Simulation summary

| compound | space group | theory | result |
|---|---|---|---|
| Sr2AgAs2 | C2/m | r²SCAN+rVV10 | onset of interband transitions 0.66 eV; α_s (opaque sample) 63 %; fraction of daylight transmitted by a 10-nm-thick film 31 %; width of the hyperbolic region 0.00 eV; average interband contribution to Im(ε) in the 800–2500 nm range 2.1 |
| 1T-hafnium(IV) telluride | P-3m1 | r²SCAN+rVV10 | onset of interband transitions 0.86 eV; localized surface plasmon resonance quality factor −ε_1/ε_2 at 633 nm 0.29; α_s (opaque sample) 57 %; fraction of daylight transmitted by a 10-nm-thick film 48 %; width of the hyperbolic region 0.00 eV; average interband contribution to Im(ε) in the 800–2500 nm range 9.5 |
| brownmillerite-type Ca2MnAlO5 | - | r²SCAN+U | onset of interband transitions 0.94 eV; α_s (opaque sample) 88 %; fraction of daylight transmitted by a 10-nm-thick film 82 %; width of the hyperbolic region 0.00 eV; average interband contribution to Im(ε) in the 800–2500 nm range 0.92 |
| ordered Na2ZnGe0.5Si0.5 | Amm2 | r²SCAN | onset of interband transitions 0.32 eV; α_s (opaque sample) 56 %; fraction of daylight transmitted by a 10-nm-thick film 18 %; width of the hyperbolic region 0.00 eV; average interband contribution to Im(ε) in the 800–2500 nm range 3.7 |